Computed values

Q: What does r2SCAN meta-GGA give for SrPd2Al2 intermetallic in I4/mmm, #139?
A: The shortest Pd–Al distance is 2.53 Å and the shortest Sr–Pd distance is 3.31 Å.

Task: estimate the r2SCAN meta-GGA result for Mg2Ga9Sn intermetallic in P4/mmm, #123.
Answer: shortest Mg–Ga distance 2.91 Å, shortest Ga–Ga bond length 2.93 Å and shortest Ga–Sn distance 2.96 Å

Q: What does r2SCAN meta-GGA give for Y3IrPd2 intermetallic in Cmmm, #65?
A: The shortest Y–Ir distance is 2.96 Å and the shortest Y–Pd distance is 2.98 Å.

Task: estimate the r2SCAN+U result for the strontium cobalt scandium oxide Sr2CoScO6 in C2/m, #12.
Answer: shortest Co–O distance 1.83 Å, shortest Sc–O distance 2.03 Å and shortest Sr–O distance 2.73 Å

Task: estimate the r2SCAN+U result for stoiberite (Cu5V2O10).
Answer: shortest V–O distance 1.65 Å and shortest Cu–O distance 1.89 Å

Q: What does r2SCAN meta-GGA give for ScAg8 in I4/mmm?
A: The shortest Ag–Ag bond length is 2.90 Å and the shortest Sc–Ag distance is 2.92 Å.

Task: estimate the r2SCAN meta-GGA result for the calcium vanadium oxide CaVO3 in C2/m, #12.
Answer: shortest V–O distance 1.91 Å and shortest Ca–O distance 2.34 Å

Q: What does r2SCAN meta-GGA give for the vanadium indium gallium nitride V4InGaN2 in P-6m2, #187?
A: The shortest V–N distance is 2.00 Å, the shortest V–Ga distance is 2.70 Å and the shortest V–In distance is 2.92 Å.

Task: estimate the r2SCAN+rVV10 result for Zr2BCl2 in R-3m.
Answer: shortest Zr–B distance 2.40 Å and shortest Zr–Cl distance 2.66 Å

Q: What does r2SCAN+rVV10 give for the strontium copper antimonide SrCuSb in P63/mmc, #194?
A: The shortest Cu–Sb distance is 2.59 Å and the shortest Sr–Cu distance is 3.40 Å.

Q: What does r2SCAN meta-GGA give for KGeO2(OH) in Cmc21, #36?
A: The shortest O–H distance is 1.00 Å, the shortest Ge–O distance is 1.69 Å and the shortest K–O distance is 2.65 Å.

Task: estimate the r2SCAN meta-GGA result for NaMgIrH6 in P-43m.
Answer: shortest Ir–H distance 1.65 Å, shortest Mg–H distance 2.30 Å and shortest Na–H distance 2.44 Å